- CoRuBe2 in Fm-3m: r²SCAN unit cell volume 157.8 Å³, number of formula units Z 4
- CaNRh in P4/mmm: SevenNet-l3i5 (machine-learned potential) unit cell volume (Z = 1) 49.00 Å³
- Mn<sub>2</sub>NZn in Cmcm: r²SCAN unit cell volume 187.8 Å³, number of formula units Z 4
- Al<sub>2</sub>As<sub>5</sub>BGaIn in R3m: PET-OMAD-S (machine-learned potential) unit cell volume (hexagonal axes, Z = 3) 659.7 Å³, volume per atom 21.99 Å³
- Cs<sub>2</sub>P<sub>2</sub>Si in Ibam: MS-PBEl unit cell volume 714.4 Å³, number of formula units Z 4, volume per atom 35.72 Å³
- GeIrRu in P-62m: GGA-PBEsol unit cell volume 129.5 Å³, number of formula units Z 3, volume per atom 14.39 Å³
- SnTi in I4/mmm: HISS unit cell volume 168.1 Å³, number of formula units Z 4, volume per atom 21.01 Å³
- AlF<sub>4</sub>Ga<sub>3</sub>O<sub>4</sub> in P3m1: rVV10 unit cell volume 141.5 Å³, number of formula units Z 1
- rock-salt strontia: MACE-MPA-0 (machine-learned potential) unit cell volume 140.4 Å³, number of atoms in the cell 8
- Na<sub>3</sub>O<sub>12</sub>S<sub>3</sub>V in R-3: r²SCAN unit cell volume (hexagonal axes, Z = 6) 1393 Å³
- Bi<sub>4</sub>CdGa<sub>4</sub>Se in R3m: HISS unit cell volume (hexagonal axes) 920.8 Å³, number of formula units Z 3
- Cd<sub>2</sub>Nb in P6/mmm: r²SCAN unit cell volume (3 atoms) 58.40 Å³
- chalcopyrite copper gallium selenide: GGA-PBEsol unit cell volume 347.4 Å³, number of formula units Z 4
- ClCs<sub>2</sub>F<sub>5</sub>NaSb in I4mm: HSE unit cell volume 431.0 Å³, number of atoms in the cell 20
- rock-salt zirconium monocarbide: HSE03 unit cell volume (Z = 4) 103.4 Å³
- Au<sub>9</sub>Mg<sub>2</sub> in C2/m: SevenNet-0 (machine-learned potential) unit cell volume (22 atoms) 396.7 Å³, volume per atom 18.03 Å³
- MgAl2SnP4 in I-4: r²SCAN unit cell volume 361.0 Å³, number of formula units Z 2
- CaRu2S4O2 in C2: GGA-PBEsol unit cell volume (Z = 2) 292.0 Å³
- Br<sub>3</sub>CuFr<sub>4</sub> in Cmmm: HSE unit cell volume (Z = 2) 853.2 Å³, volume per atom 53.33 Å³
- CuIn<sub>5</sub> in P4/mmm: SevenNet-0 (machine-learned potential) unit cell volume 145.8 Å³, number of atoms in the cell 6
- BaSrPb in Pnma: r²SCAN unit cell volume (12 atoms) 508.9 Å³
- Bi<sub>2</sub>Li<sub>3</sub>Sm in P-3m1: GGA-PBE unit cell volume (6 atoms) 140.4 Å³
- PtRb<sub>2</sub>Si<sub>2</sub> in P-3m1: GGA-PBE unit cell volume 208.5 Å³, number of formula units Z 1, volume per atom 41.70 Å³
- perovskite InO<sub>3</sub>Sm: HSE unit cell volume 266.4 Å³, number of atoms in the cell 20, volume per atom 13.32 Å³
- Ba<sub>2</sub>CaO<sub>4</sub>Sr in P2/m: r²SCAN unit cell volume 146.2 Å³, number of atoms in the cell 8
- chalcopyrite CuSe<sub>2</sub>Tl: vdW-DF-cx unit cell volume 408.8 Å³, number of formula units Z 4
- Ge<sub>4</sub>NiPt<sub>3</sub>Zr<sub>4</sub> in R3m: SCAN unit cell volume (hexagonal axes, Z = 3) 668.5 Å³
- V2Ni in I4/mcm: GGA-PBEsol unit cell volume (Z = 4) 148.4 Å³
- dihafnium sulfide in P-3m1: HSE unit cell volume 57.94 Å³, number of atoms in the cell 3, volume per atom 19.31 Å³
- tin tetrafluoride in I4/mmm: LDA unit cell volume 121.8 Å³, number of formula units Z 2
- HfO<sub>8</sub>Si<sub>2</sub>Sn in C2/m: r2SCAN+rVV10 unit cell volume 238.6 Å³, number of atoms in the cell 24
- B<sub>4</sub>GdIr<sub>4</sub> in P4<sub>2</sub>/n: r²SCAN unit cell volume (Z = 2) 230.0 Å³